DFT results

DFT (r2SCAN) run on Ir₅B₄ (P6₃/mmc) finished: vibrational entropy S_vib at T = 50 K = 21.6 J/(mol K), vibrational entropy S_vib at T = 100 K = 72.9 J/(mol K), vibrational entropy S_vib at T = 200 K = 162.9 J/(mol K), vibrational entropy S_vib at T = 298 K = 232.2 J/(mol K), vibrational entropy S_vib at T = 600 K = 373.5 J/(mol K), vibrational entropy S_vib at T = 1000 K = 484.2 J/(mol K)
DFT (r2SCAN) run on ScTiZnGa (F4̄3m) finished: E above hull = 79 meV/atom, cohesive energy of the solid = 3.69 eV/atom, DOS at EF = 0.39 per eV per atom, bare electronic specific heat coefficient γ = 3.64 mJ/(mol K²), ρ = 5.55 g cm⁻³
DFT (r2SCAN) run on Sr₂InGa₃Al₄ (P4̄m2) finished: E above hull = 45 meV/atom, cohesive energy of the solid = 3.26 eV/atom, DOS at EF = 0.23 per eV per atom, bare electronic specific heat coefficient γ = 5.3 mJ/(mol K²), ρ = 4.54 g cm⁻³
r²SCAN+rVV10 run on Zr₃Te₂S₄ (P3m1) finished: E above hull = 14 meV/atom, cohesive energy of the solid = 5.45 eV/atom, DOS at EF = 0.12 per eV per atom, bare electronic specific heat coefficient γ = 2.61 mJ/(mol K²), ρ = 4.76 g cm⁻³, ΔHf (incl. SOC) = -1.535 eV/atom